Simulation summary

## NiPSe3 [#12], (001) face, terminated by 3 Se, with P beneath, from the bulk band edges
r2SCAN+rVV10 results
surface ionisation energy: 5.67 eV

## ScTa4C5 [#166]
DFT-r2SCAN results
closest Ta–C contact distance: 2.19 Å
closest Sc–C contact distance: 2.32 Å

## Rb3PdH5 [#127], Pd self-interstitial, in equilibrium with the phases into which the crystal would decompose
r2SCAN with HSE06 band edges results
remark: further charges may be stable
defect formation energy E^f for a mid-gap Fermi level: 1.07 eV

## ordered AgIn0.5Ga0.5TeSe [#5]
r2SCAN+SOC results
remark: The undoped crystal's own electrons and holes change the coefficient by 10 μV/K or more up to 10¹⁸ per cm³ at 600 K and up to 10¹⁹ at 900 K, and the second set's often at heavier doping and lower temperature too. Those values, of which some even have their sign reversed, hang on the gap, and on giving electrons and holes the same relaxation time. r2SCAN usually makes a gap too narrow. HSE06 gives these bands a gap of 0.99 eV
intrinsic charge-carrier density (ni, 300 K): 7e+13 per cm³
intrinsic charge-carrier density (ni, 600 K): 5.2e+16 per cm³
intrinsic charge-carrier density (ni, 900 K): 6.8e+17 per cm³

## Sr2AgGa7 [#115]
DFT-r2SCAN results
volume: 21.0 A^3/atom

## Sn3Pb3STe5 [Cm]
DFT-HSE06 results
calculated electronic band gap: 0.58 eV

## TmAl3 [Pm-3m]
DFT-r2SCAN results
orbital-resolved DOS at EF for Tm 5d (eV⁻¹ per Tm atom): 0.42
orbital-resolved DOS at EF for Al 3p (eV⁻¹ per Al atom): 0.17

## MnAl2 [P4/mmm], on the lattice of MnGa2
DFT-HSE06 results
magnetization M: 1.05 μB per atom

## YAu7Al5 [#44]
DFT-r2SCAN results
shear modulus G: 39.8 GPa
modulus of elasticity: 107 GPa
Poisson's ratio (μ): 0.34
ρ: 11.7 g/cm³
incompressibility K: 111 GPa
universal anisotropy factor AU: 0.57

## Pb2CuPuS5 [#36]
DFT-r2SCAN results
main component Vzz of the EFG tensor at Cu: 2.02 ×10²¹ V/m²
EFG asymmetry (Cu): 0.78
abs(CQ) for Cu: 10.7 MHz
highest NQR transition frequency for Cu: 5.89 MHz

## cubic ZrO2(110) covered by SrF2(111), coincidence cell 2
r2SCAN+rVV10 results
work of separation (WoS): 1.28 J m-2
d_min (film–substrate): 2.16 Å
interfacial dipole energy: -0.190 eV

## Sr2AgIn3 [#8]
DFT-r2SCAN results
mean formation energy of a set of vacancies: 1.09 eV

## AgScSe2 [#164]
DFT-r2SCAN results
percent change in lattice parameter a per 1% change in volume: 0.32
% change in c per 1% change in cell volume: 0.36

## Sc2FeCoGa4 [#6]
DFT-r2SCAN results
main component Vzz of the EFG tensor at Fe: 4.50 ×10²¹ V/m²
EFG asymmetry (Fe): 0.37
main component Vzz of the EFG tensor at Co: 4.45 ×10²¹ V/m²
EFG asymmetry (Co): 0.33
abs(CQ) for Co: 45.2 MHz
highest NQR transition frequency for Co: 9.58 MHz

## Ga2O3 [P63/mmc]
DFT-r2SCAN results
phonon cut-off frequency ν_max: 803 1/cm
highest longitudinal-optic mode frequency at the Brillouin zone centre: 803 1/cm
first moment of the normalized phonon density of states: 379 1/cm
Debye characteristic temperature from the first moment of the phonon spectrum: 727 K
width of the largest phonon bandgap: 45 1/cm
energy of zero-point lattice vibrations: 70.4 meV/atom
measured: Ga2O3 (C2/m): Debye temperature 738 K

## Cs2U3WO12 [#12]
DFT-HSE06 results
largest magnitude of the magnetisation integrated over one U-centred atomic sphere: 0.88 μB

## Ni2TaAl [#194]
DFT-r2SCAN results
DOS at EF: 0.48 per eV per atom

## AgBi2RhO6 [R3], holes
r2SCAN+SOC results
remark: The undoped crystal's own electrons and holes change the coefficient by 10 μV/K or more up to 10¹⁹ per cm³ at 300 K, up to 10²⁰ at 600 K and up to 10²¹ at 900 K, and the second set's often at heavier doping and lower temperature too. Those values, of which some even have their sign reversed, hang on the gap, and on giving electrons and holes the same relaxation time. r2SCAN usually makes a gap too narrow. HSE06 gives these bands a gap of 0.86 eV
thermoelectric power at 600 K and a carrier density of 1e+18 cm⁻³: -110 μV K⁻¹
thermoelectric power at 600 K and a carrier density of 1e+19 cm⁻³: -80 μV K⁻¹
thermoelectric power at 600 K and a carrier density of 1e+20 cm⁻³: 176 μV K⁻¹
thermoelectric power at 600 K and a carrier density of 1e+21 cm⁻³: 166 μV K⁻¹

## BeO(11-20) covered by WC(10-10)
r2SCAN+rVV10 results
remark: this method failed a lab check: work of separation
work of separation (WoS): 0.376 J m-2

## B3P2As [Pmm2], at 16 GPa
DFT-PBEsol results
remark: doubtful
average high-frequency dielectric constant: 9.522
directionally averaged long-wavelength refractive index: 3.086

## PbS(110) covered by VP(10-10)
r2SCAN+rVV10 results
d_min (film–substrate): 2.08 Å

## K2Cu3CdF12 [R-3m]
DFT-HSE06 results
calculated band gap in one spin channel: 2.23 eV

## Pd3ZnIn2 [#123]
EV93 results
mean density of states in a window of roughly ±0.2 eV centred on EF: 0.349 states/eV per atom

## InAl4As4Sb [Imm2]
DFT-r2SCAN results
volume: 25.1 A^3/atom